DFT results

Tl₂InPuBr₈ in P2/m, no. 10 by r²SCAN+rVV10 => unit cell volume (12 atoms) 425.6 Å³
V₄CN in P3̄m1, no. 164 by r²SCAN+SOC => unit cell volume (Z = 1) 63.48 Å³
BaZn₂Si in R3m, no. 160 by MACE-MPA-0 (machine-learned potential) => unit cell volume (hexagonal axes, 12 atoms) 294.0 Å³
ilmenite-type LN in R3̄, no. 148 by PET-OMAD-S (machine-learned potential) => unit cell volume (hexagonal axes) 330.8 Å³, number of atoms in the cell 30
ScNiAl₂ in Cmcm, no. 63 by r2SCAN => unit cell volume (Z = 4) 252.3 Å³, volume per atom 15.77 Å³
Hf₄C₃S in P6₃/mmc, no. 194 by r2SCAN => unit cell volume (Z = 2) 219.2 Å³
In2Al2AsSb3 in Fmm2 by BEEF-vdW => unit cell volume 1019 Å³, number of formula units Z 4
Ba₂Ca₂GaSn in P1̄, no. 2 by PET-OMAD-S (machine-learned potential) => unit cell volume (12 atoms) 428.5 Å³, volume per atom 35.71 Å³
rocksalt lithium hydride by AM05 => unit cell volume (8 atoms) 65.07 Å³
Ta₂MoRh in P4/mmm, no. 123 by r²SCAN+rVV10 => unit cell volume (4 atoms) 64.51 Å³, volume per atom 16.13 Å³
YCdIn2 in P4/mmm by r2SCAN => unit cell volume 95.80 Å³, number of atoms in the cell 4
Li₂MgSnTe₄ in P2/m, no. 10 by PBEsol => unit cell volume (8 atoms) 204.5 Å³
silver tetrathiophosphate in C2, no. 5 by r²SCAN+rVV10 => unit cell volume (16 atoms) 332.8 Å³
GaBN₂ in P3m1, no. 156 by MACE-MPA-0 (machine-learned potential) => unit cell volume (Z = 1) 34.80 Å³
EuFe4Cm3O12 in Pm by r²SCAN+U => unit cell volume 235.8 Å³, number of atoms in the cell 20, volume per atom 11.79 Å³
SrPtZn in P6₃/mmc, no. 194 by r2SCAN => unit cell volume 141.0 Å³, number of formula units Z 2